First-principles data

## GaMgAgTe$_{3}$ (space group Cm, #8)
r2SCAN + SOC results
remark: The undoped crystal's own electrons and holes change the coefficient by 10 μV/K or more up to 10¹⁸ per cm³ at 600 K and up to 10¹⁹ at 900 K, and the second set's often at heavier doping and lower temperature too. Those values, of which some even have their sign reversed, hang on the gap, and on giving electrons and holes the same relaxation time. r2SCAN usually makes a gap too narrow. HSE06 gives these bands a gap of 0.97 eV
intrinsic thermopower at 300 K: -362 μV/K
intrinsic thermopower at 600 K: -196 μV/K
intrinsic thermopower at 900 K: -144 μV/K